First-principles data

cubic Ba₂MgRuO₆ in Fm3̄m, #225 / r²SCAN / elastic modulus c11: 214 GPa / elastic modulus c12: 94.9 GPa / elastic modulus c44: 92.0 GPa
orthorhombic MgTe₂O₅ in Pbcn, #60, F dopant on an O site, Wyckoff position 8d at (0.19, 0.21, 0.18) / r2SCAN with HSE06 band edges / ZPL position for hole capture by a center of charge -1: 1.77 eV / Franck-Condon shift dFC for capture of a hole by a center of charge -1: 1.33 eV / average phonon energy ⟨ħω⟩ for hole trapping at a defect of charge -1: 35 meV / classical hole capture barrier (q = -1): 0.04 eV
CsCuS4 in P212121, As on S's site, site 4a at 0.15 0.36 0.85 / HSE06 / trap level Et − Ev (+/0): 0.53 eV / trap depth Ec − Et (+/0): 2.32 eV / trap level Et − Ev (0/-): 1.46 eV / trap depth Ec − Et (0/-): 1.39 eV
orthorhombic In₃Ga₂As₃Sb₂ in Imm2, #44, uniaxially strained by +3% along [010] / PBEsol / energy relative to the unstrained structure: 5.513 meV/atom / uniaxial stress (tension positive): 2.076 GPa